Calculations on C11H12ClO4P (P-1) with r2SCAN+rVV10 yield a field gradient Vzz (P) of -5.18 ×10²¹ V/m², a field gradient's asymmetry (P) of 0.73, a field gradient Vzz (Cl) of 34.9 ×10²¹ V/m², a field gradient's asymmetry (Cl) of 0.11, a quadrupole coupling size (Cl) of 69.0 MHz and a highest NQR line (Cl) of 34.6 MHz.